Computed values

Compound & Symmetry & System & Theory & Result & experimental value \\
\hline
YCu2Au4Al & R-3m & - & r²SCAN & permittivity at 633 nm (ε1) -14; permittivity at 633 nm (ε2) 11 & - \\
Al₄GaCu & I4₁/amd & - & r²SCAN & colour CIELAB (L*) 84; colour CIELAB (a*) -5; colour CIELAB (b*) -10; colour CIELAB (C*) 12 & - \\
AgPt₄Fe & P4/mmm & - & r2SCAN+SOC & magnetic anisotropy constant 3.24 MJ/m³; magnetic anisotropy energy 1.8 meV per magnetic atom; magnetic anisotropy field 16 T; magnetic hardness parameter 3.89; bound on the energy product 53 kJ/m³; spin magnetisation 0.52 T & - \\
MnDy₂BaO₅ & Pnma & - & r2SCAN+U & quadrupole coupling size (Mn) 43.2 MHz; highest NQR line (Mn) 12.9 MHz & - \\
Mn₃K₄F₁₀ & I4/mmm & - & r2SCAN+U & electron mass (in the ab plane) 0.54 m_e; electron mass (along c) 0.58 m_e & - \\
AgSrP & P6₃/mmc & Si-for-P substitution & HSE & transition level above valence band (0/-1) 0.00 eV; transition level below conduction band (0/-1) 0.89 eV & - \\
Mn₁₀Si₃Sb₃ & P-62m & - & r²SCAN & density 6.92 g/cm³; energy above competing phases 231 meV/atom; cohesive energy 3.43 eV/atom; states at Fermi level 0.44 per eV per atom & - \\
PdRb₃Br₆ & P2₁/c & - & r2SCAN+rVV10 & electrons per atom (filled shells, Rb 4p) 6.0; band centre from the valence band top (filled shells, Rb 4p) -9.96 eV; electrons per atom (filled shells, Pd 4d) 8.6; band centre from the valence band top (filled shells, Pd 4d) -3.14 eV; electrons per atom (filled shells, Br 4p) 5.5; band centre from the valence band top (filled shells, Br 4p) -1.91 eV & - \\
anti-Ruddlesden–Popper Bi₂Ca₄O & - & - & r2SCAN+rVV10 & rms displacement along one axis at 0 K (Ca) 0.054 Å; rms displacement along one axis at 0 K (Bi) 0.035 Å; rms displacement along one axis at 0 K (O) 0.074 Å & - \\
WIn₂SrTe₆ & P-1 & - & r²SCAN & volume 35.6 Å³ per atom & - \\
TiFeSi & Pnma & - & r²SCAN & electrons per atom (filled shells, Ti 3d) 3.0; band centre from the Fermi level (filled shells, Ti 3d) -2.03 eV; electrons per atom (filled shells, Fe 3d) 6.8; band centre from the Fermi level (filled shells, Fe 3d) -2.68 eV; electrons per atom (filled shells, Si 3p) 3.2; band centre from the Fermi level (filled shells, Si 3p) -3.65 eV & - \\
Cm₃CoAl₃Ge₂ & P-62m & - & r²SCAN & states at the Fermi level 0.33 per eV per atom & - \\
Zn₃Ni₂ & P4/mmm & - & r²SCAN & resistivity times mean free path along worst axis 15.7 ×10⁻¹⁶ Ω m² & - \\
CuPbAsS₃ & Pmn2₁ & - & r²SCAN & energy above hull 7 meV/atom; cohesive energy 3.48 eV/atom; density 5.28 g/cm³; formation energy with spin-orbit coupling -0.362 eV/atom & density 5.38 g/cm³ (seligmannite) \\
NpBa₄N₅ & I4 & - & r²SCAN & electrons per atom (filled shells, Ba 5p) 5.9; band centre from the valence band top (filled shells, Ba 5p) -12.87 eV; electrons per atom (filled shells, Np 6d) 2.2; band centre from the valence band top (filled shells, Np 6d) -2.76 eV; electrons per atom (filled shells, Np 5f) 3.7; band centre from the valence band top (filled shells, Np 5f) -1.71 eV & - \\
(0 0 1) BaMg₂B₂O₆ surface & P-1 & terminated by a half layer of Ba, with O beneath, from the bulk band edges & r²SCAN & surface electron affinity -0.20 eV & - \\